With r2SCAN meta-GGA, we obtain for Y3ZrNi8 [R3m] a 450 nm reflectance of 56 %, a 550 nm reflectance of 62 %, a 633 nm reflectance of 69 % and a 650 nm reflectance of 69 %.

With r2SCAN+rVV10 with dielectric-dependent hybrid r2SCAN band edges, we obtain for the AgAlS$_2$(110) [I$\bar{4}$2d]/ZnS(110) [F$\bar{4}$3m] heterojunction (remark: this method missed its lab check) an E$_v$(AgAlS$_2$) - E$_v$(ZnS) of 0.26 eV and an E$_c$(AgAlS$_2$) - E$_c$(ZnS) of 0.10 eV.

With r2SCAN meta-GGA, we obtain for Hf$_2$IrPt$_5$ [No. 55] a computed bandgap energy of 0.00 eV.

With r2SCAN meta-GGA, we obtain for YCo6Sn6 [P6/mmm] a maximum ρλ over the transport axes of 25.6 ×10⁻¹⁶ Ω m².

Calculations on FrAmTe$_4$ [No. 125] with r2SCAN+rVV10 yield a mean Fr Bader volume of 45.8 Å^3, a mean Am Bader volume of 22.7 Å^3 and a mean Te Bader volume of 39.8 Å^3.

Calculations on Ga2Co3Sm [P6/mmm] with r2SCAN meta-GGA yield a largest local spin moment inside an atomic sphere, neglecting 4f moments of 1.85 μB.

Calculations on TaNi$_2$Al$_3$ [No. 123] with r2SCAN meta-GGA yield a C$_{11}$ of 287 GPa, a C$_{12}$ of 106 GPa, a C$_{13}$ of 142 GPa, a C$_{33}$ of 220 GPa, a C$_{44}$ of 134 GPa and a C$_{66}$ of 89.1 GPa.

Calculations on ZnNiP$_2$S$_6$ [No. 14] with r2SCAN+rVV10 yield a ρ of 3.24 g/cc, a ΔE vs. competing phases of 37 meV atom⁻¹ and a cohesive energy per atom of 3.66 eV per atom.

Calculations on Cd$_2$GeSe$_4$ [No. 121] (+0.8% biaxial strain in the (001) plane) with r2SCAN meta-GGA yield a (001) out-of-plane strain of -1.102 %.

Calculations on a ScAg contact to 3C-SiC(001) with r2SCAN with HSE06 band edges (remark: this method failed its lab check) yield a φ$_{Bn}$ of 0.03 eV and a φ$_{Bp}$ of 2.19 eV.

With r2SCAN meta-GGA, we obtain for LaAlGe$_2$O$_7$ [No. 14] a main component V$_{zz}$ of the EFG tensor at La of 2.96 ×10²¹ V/m², a η$_Q$(La) of 0.29, an abs(C$_Q$) for La of 14.8 MHz, a La NQR frequency ν$_{NQR}$ (highest line) of 3.14 MHz, a main component V$_{zz}$ of the EFG tensor at Al of -1.52 ×10²¹ V/m² and a η$_Q$(Al) of 0.44.

With r2SCAN meta-GGA, we obtain for SrCaYAgSe$_4$ [No. 10] (remark: without LO-TO splitting) an ω$_{max}$(Γ) of 229 cm⁻¹.